First-principles data

Formula	Symmetry	System	Theory	Remark	Result	experiment
aluminum (Al)	-	-	DFT-PBEsol	doubtful	electron-phonon coupling constant λ 0.406	electron–phonon coupling constant 0.4 (approximate)
SnLi2	P63/mmc	-	DFT-PBEsol	-	lowest optical phonon at the zone centre (negative if imaginary) -39.24 cm⁻¹	-
CsCl-type AuMg	-	uniaxially strained by -0.8% along [001]	PET-OMat-S (machine-learned potential)	-	lowest optical phonon at the zone centre (negative if imaginary) 188.4 cm⁻¹	-
RbKCu2F6	P4/m	-	hybrid DFT (HSE06)	-	volume 14 Å³/atom	-
aluminum nitride (AlN)	-	-0.5% biaxial strain parallel to (10-10)	DFT-PBEsol	-	calculated band gap 4.1 eV	unstrained AlN (P63mc): band gap 6.3 eV (direct)
NbHfYO6	Cc	-	DFT-PBE	-	formation energy -3.2 eV/atom	-
rutile magnesium fluoride	P42/mnm	uniaxially strained by +2% along [001]	DFT-PBE	-	calculated band gap 7.0 eV	unstrained MgF2 (P42/mnm): optical gap 11.8 eV (single crystal, approximate one-photon absorption edge)
SrHgGeSe4	Ama2	temperature: 300	Boltzmann equation in PET-MAD, on a structure that the potential relaxed and DFT didn't	-	mean lattice thermal conductivity at 300 K by the Boltzmann equation in a learned potential 0.55 W/(m K); lattice thermal conductivity in its best direction at 300 K by the Boltzmann equation in a learned potential 0.63 W/(m K); lattice thermal conductivity in its worst direction at 300 K by the Boltzmann equation in a learned potential 0.48 W/(m K); ratio of the best direction's lattice thermal conductivity to the worst's at 300 K by the Boltzmann equation in a learned potential 1.30; mean lattice thermal conductivity with one isotope of each element at 300 K by the Boltzmann equation in a learned potential 0.55 W/(m K); mean width of the phonons, as a share of their frequency, at 300 K by the Boltzmann equation in a learned potential 6.0 %	-